DFT results

Compound & Space group & Theory & Remark & Result \\
\hline
S$_3$O$_4$Cl$_6$ & C2 & r2SCAN+D4 & - & volume of the conventional unit cell 590.5 Å³; number of atoms in the cell 26 \\
Cd$_3$SSe$_2$ & Cmc2$_1$ & PET-OMat-S+D3(BJ) (machine-learned potential) & - & volume of the unit cell (24 atoms) 660.0 Å³ \\
CaPdAlSi2 & I-4m2 & AM05 & - & unit cell volume 173.0 Å³; number of formula units Z 2; volume per atom 17.30 Å³ \\
Nb5Mo3 & P4/mmm & SevenNet-l3i5 (machine-learned potential) & - & volume of the unit cell 139.4 Å³; number of formula units Z 1 \\
trigonal Hg3SSeTe & P3m1 & PET-MAD-S 1.6 (machine-learned potential) & - & conventional cell volume 182.3 Å³; number of formula units Z 1 \\
LiNaI$_6$O$_{16}$ & P$\bar{4}$ & r²SCAN & - & unit cell volume 372.7 Å³; number of formula units Z 1; volume per atom 15.53 Å³ \\
Al$_2$Mn & P4/mmm & r²SCAN & - & volume of the unit cell 48.98 Å³; number of formula units Z 1 \\
rocksalt scandium mononitride & Fm$\bar{3}$m & r²SCAN & - & conventional cell volume 91.01 Å³; number of formula units Z 4 \\
NaAlGe & P4/nmm & PET-MAD-S 1.6 (machine-learned potential) & - & volume of the conventional unit cell 125.7 Å³; number of formula units Z 2 \\
La6WO12 & R-3 & r2SCAN+rVV10 & - & volume of the conventional unit cell (hexagonal axes) 904.0 Å³; number of atoms in the cell 57 \\
HfTi3Ge2 & Fmm2 & HSE & - & volume of the conventional unit cell 404.6 Å³; number of formula units Z 4 \\
Al$_4$SeS$_3$Cl$_4$ & P3m1 & rev-vdW-DF2 & - & unit cell volume (Z = 1) 287.3 Å³; volume per atom 23.94 Å³ \\
Pt$_6$Rh$_2$Mn & C2/m & SevenNet-0 (machine-learned potential) & not the ground state & cell volume 269.4 Å³; number of formula units Z 2; volume per atom 14.96 Å³ \\
niobium digermanide & Pnma & r²SCAN & - & unit cell volume 204.5 Å³; number of formula units Z 4 \\
In$_2$CuAgS$_2$Te$_2$ & C2 & HISS & - & unit cell volume (Z = 2) 433.0 Å³ \\
silver(I) chloride & P6$_3$/mmc & HISS & - & cell volume 86.89 Å³; number of formula units Z 2 \\
Pt$_3$Co$_3$Mo$_2$CrTa$_3$ & P$\bar{1}$ & GGA-PBEsol & - & unit-cell volume 167.7 Å³; number of formula units Z 1 \\
Ni3Zn7 & C2/m & r²SCAN & - & cell volume 247.8 Å³; number of formula units Z 2; volume per atom 12.39 Å³ \\
rock-salt ZrC & Fm-3m & GGA-PBEsol & - & cell volume (Z = 4) 101.8 Å³ \\
VSbO$_5$ & P2/c & r2SCAN+rVV10 & - & unit cell volume 301.6 Å³; number of atoms in the cell 28; volume per atom 10.77 Å³ \\
AgTi$_3$ & Pm$\bar{3}$m & r²SCAN & - & unit-cell volume (4 atoms) 67.86 Å³ \\
CuNi$_4$Ba$_2$Si$_4$ & C2/m & r²SCAN & - & volume of the conventional unit cell 406.1 Å³; number of formula units Z 2; volume per atom 18.46 Å³ \\
CrTaHf & Imma & HSE & - & unit-cell volume (Z = 4) 206.0 Å³; volume per atom 17.17 Å³ \\
ZnPbP2 & I-42d & r²SCAN & - & volume of the conventional unit cell (16 atoms) 381.9 Å³; volume per atom 23.87 Å³ \\